Computed values

junction between β-Al₀.₂₅In₀.₂₅Ga₁.₅O₃ and β-Ga₂O₃ (substrate: β-Al₀.₂₅In₀.₂₅Ga₁.₅O₃(2̄01))
functional: a dielectric-dependent hybrid+SOC
conduction band offset (β-Ga₂O₃ relative to β-Al₀.₂₅In₀.₂₅Ga₁.₅O₃): -0.134 eV
calculated band gap Eg of β-Al₀.₂₅In₀.₂₅Ga₁.₅O₃: 4.95 eV
calculated band gap Eg of β-Ga₂O₃: 4.89 eV

Zn₂SiS₄ (I4̄2m, no. 121), holes
functional: r2SCAN+SOC
Seebeck coefficient S at T = 600 K and doping concentration 1e+18 cm⁻³: 712 uV/K
Seebeck coefficient S at T = 600 K and doping concentration 1e+19 cm⁻³: 514 uV/K
Seebeck coefficient S at T = 600 K and doping concentration 1e+20 cm⁻³: 324 uV/K
Seebeck coefficient S at T = 600 K and doping concentration 1e+21 cm⁻³: 166 uV/K

Re₂K₄OCl₁₀ (I4/mmm, no. 139)
functional: r2SCAN+rVV10
modulus of elasticity in shear: 11.6 GPa
E: 29.2 GPa
Poisson's ratio (μ): 0.26
density: 3.51 g/cm³
bulk modulus −V(∂P/∂V): 20.5 GPa
universal anisotropy: 0.46

C₁₃H₁₅N₃O₂S (P1̄, no. 2)
functional: r2SCAN+rVV10
electron band mass: 17.00 m₀